r2SCAN meta-GGA predicts that orthorhombic SrAg₂GaSn (Imm2) has a color coordinate L* of 80, a CIE 1976 a* coordinate of -2, a CIELAB b* (+ yellow, − blue) of -3 and a metric chroma C*ab of 3. r2SCAN meta-GGA gives the monoclinic BaPt₂Sn₂(001) surface (P2₁/m) (Ba-terminated, with Sn beneath and, on the other side, Pt-terminated, with 2 Sn beneath) an averaged surface energy E_surf of 1.01 J m-2 and a mean direction-averaged surface stress (tensile positive) of -0.1 N/m.